Simulation summary

compound	space group	method	result
Sc6Cu5Si	Cmmm	r2SCAN	interband contribution to ε_2 at 3 eV 9.5; interband contribution to ε_2 at 5 eV 11
YNiBN	P4/nmm	r2SCAN	interband contribution to ε_2 at 0.5 eV 24; interband contribution to ε_2 at 0.75 eV 12; interband contribution to ε_2 at 1 eV 17; interband contribution to ε_2 at 1.25 eV 11; interband contribution to ε_2 at 1.5 eV 7.3; interband contribution to ε_2 at 2 eV 6.0
Ir3PdSi4	Pm	r2SCAN	interband contribution to ε_2 at 0.5 eV 12; interband contribution to ε_2 at 0.75 eV 7.7; interband contribution to ε_2 at 1 eV 8.0; interband contribution to ε_2 at 1.25 eV 8.4; interband contribution to ε_2 at 1.5 eV 8.7; interband contribution to ε_2 at 2 eV 13
Ba2SrPt2	P4/mbm	r2SCAN	interband contribution to ε_2 at 0.5 eV 29; interband contribution to ε_2 at 0.75 eV 22; interband contribution to ε_2 at 1 eV 20; interband contribution to ε_2 at 1.25 eV 14; interband contribution to ε_2 at 1.5 eV 13; interband contribution to ε_2 at 2 eV 9.0
Ba2Au3InGe4	P-4m2	r2SCAN	interband contribution to ε_2 at 0.5 eV 62; interband contribution to ε_2 at 0.75 eV 39; interband contribution to ε_2 at 1 eV 22; interband contribution to ε_2 at 1.25 eV 18; interband contribution to ε_2 at 1.5 eV 14; interband contribution to ε_2 at 2 eV 18
Ti3Rh12Sn	P4/mmm	r2SCAN	interband contribution to ε_2 at 0.5 eV 66; interband contribution to ε_2 at 0.75 eV 53; interband contribution to ε_2 at 1 eV 59; interband contribution to ε_2 at 1.25 eV 55; interband contribution to ε_2 at 1.5 eV 45; interband contribution to ε_2 at 2 eV 37
Au5InGe	P4/mmm	r2SCAN	interband contribution to ε_2 at 3 eV 8.4; interband contribution to ε_2 at 5 eV 5.1
Sr2Ir3AuGe4	P-4m2	r2SCAN	interband contribution to ε_2 at 3 eV 8.0; interband contribution to ε_2 at 5 eV 6.1
BiZr4Te3	Pmmn	r2SCAN+rVV10	interband contribution to ε_2 at 3 eV 11; interband contribution to ε_2 at 5 eV 9.0
Sr2CaMg6	P6/mmm	r2SCAN	interband contribution to ε_2 at 0.5 eV 100; interband contribution to ε_2 at 0.75 eV 52; interband contribution to ε_2 at 1 eV 29; interband contribution to ε_2 at 1.25 eV 18; interband contribution to ε_2 at 1.5 eV 9.1; interband contribution to ε_2 at 2 eV 7.5
BaRhSn2Ge	I4mm	r2SCAN	interband contribution to ε_2 at 3 eV 13; interband contribution to ε_2 at 5 eV 7.5
Ni9IrGe2	P4/mmm	r2SCAN	interband contribution to ε_2 at 3 eV 13; interband contribution to ε_2 at 5 eV 6.7
Ca6AuGa5	Cmmm	r2SCAN	interband contribution to ε_2 at 0.5 eV 74; interband contribution to ε_2 at 0.75 eV 29; interband contribution to ε_2 at 1 eV 20; interband contribution to ε_2 at 1.25 eV 16; interband contribution to ε_2 at 1.5 eV 14; interband contribution to ε_2 at 2 eV 10
VRh4Zn3	R-3m	r2SCAN	interband contribution to ε_2 at 3 eV 21; interband contribution to ε_2 at 5 eV 6.2
Tb3Zn11	Immm	r2SCAN	interband contribution to ε_2 at 3 eV 13; interband contribution to ε_2 at 5 eV 8.6
Zr2TiNi4P4	Pm	r2SCAN	interband contribution to ε_2 at 3 eV 14; interband contribution to ε_2 at 5 eV 9.9